Computed values

Compound; Space group; Case; Method; Result
niobium gallium carbide Nb6GaC4; Cmcm, orthorhombic; -; r2SCAN meta-GGA; "stiffness coefficient c11 424 GPa; stiffness coefficient c12 171 GPa; stiffness coefficient c13 146 GPa; stiffness coefficient c22 382 GPa; stiffness coefficient c23 155 GPa; stiffness coefficient c33 405 GPa"
strontium silver gold germanide Sr2AgAu4Ge3; P-4m2, tetragonal; -; r2SCAN meta-GGA; "interband imaginary permittivity ε″ at 0.5 eV 67; interband imaginary permittivity ε″ at 0.75 eV 36; interband imaginary permittivity ε″ at 1 eV 19; interband imaginary permittivity ε″ at 1.25 eV 14; interband imaginary permittivity ε″ at 1.5 eV 14; interband imaginary permittivity ε″ at 2 eV 20"
Y-Mn-Au compound Y3MnAu5; R-3, rhombohedral; -; r2SCAN meta-GGA; electronic density of states N(EF) with SO coupling 0.55 per eV per atom
Hf-Ta-Ru compound Hf5TaRu6; Immm, orthorhombic; (001) surface plane, 13.6 Å thick; DFT (PBEsol); surface energy σ 2.31 J m⁻²